- Mn3Si (Fm-3m): DFT (r2SCAN) magnetic moment 1.0 μB per formula unit
- HfCoZn (#63): DFT (r2SCAN) magnetic moment 0.00 μB per formula unit
- Zr<sub>2</sub>NTe<sub>2</sub> (#164): DFT (r2SCAN) magnetic moment 0.00 μB per formula unit
- Fe2Pd3Ni (C2/m): DFT (r2SCAN) (remark: another spin order may be lower) magnetic moment 8.49 μB per formula unit
- BaInGeH (#156): r2SCAN+rVV10 magnetic moment 0.00 μB per formula unit
- Zr<sub>2</sub>Co<sub>17</sub> (#166): DFT-PBE magnetic moment 23.98 μB per formula unit
- CaGeN2 (I-42d): hybrid DFT (HSE06) magnetic moment 0.00 μB per formula unit
- Hg<sub>3</sub>Ge<sub>4</sub> (#164): r2SCAN+rVV10 magnetic moment 0.00 μB per formula unit
- BaThN<sub>2</sub> (#194): DFT (r2SCAN) magnetic moment 0.00 μB per formula unit
- KNbOF<sub>3</sub> (#99): DFT-PBEsol magnetic moment 0.00 μB per formula unit
- La2VFe16 (R3m): DFT-PBE (remark: another spin order may be lower) magnetic moment 34.07 μB per formula unit
- NiOs<sub>15</sub>As<sub>32</sub> (#12): DFT (r2SCAN) magnetic moment 0.00 μB per formula unit
- RuIn3 (P42/mnm): DFT (r2SCAN) magnetic moment 0.00 μB per formula unit
- Hf<sub>2</sub>AlGe<sub>2</sub> (#127): DFT-PBE magnetic moment 0.00 μB per formula unit
- Mg<sub>2</sub>AsI<sub>6</sub>Br (#2): hybrid DFT (HSE06) magnetic moment 0.00 μB per formula unit
- InAlO<sub>3</sub> (#161): hybrid DFT (HSE06) magnetic moment 0.00 μB per formula unit
- Y<sub>5</sub>B (#194): DFT (r2SCAN) (remark: the magnetic order is undecided) magnetic moment 0.94 μB per formula unit
- LaCu<sub>3</sub>Rh<sub>4</sub>O<sub>12</sub> (#204): DFT (r2SCAN) magnetic moment 0.00 μB per formula unit
- LiCuSn<sub>2</sub>Te<sub>2</sub>Se (#186): hybrid DFT (HSE06) magnetic moment 0.00 μB per formula unit
- ScCoRh<sub>2</sub>Ga<sub>4</sub> (#166): DFT (r2SCAN) magnetic moment 0.00 μB per formula unit
- Ba<sub>2</sub>IrO<sub>5</sub> (#62): DFT (r2SCAN) magnetic moment 0.00 μB per formula unit
- ThSi (Pnma): DFT-PBE magnetic moment 0.00 μB per formula unit
- Na<sub>2</sub>PtH<sub>4</sub> (#139): DFT-PBE magnetic moment 0.00 μB per formula unit
- Pt2Ag2Au5In3 (P4/mmm): DFT (r2SCAN) magnetic moment 0.00 μB per formula unit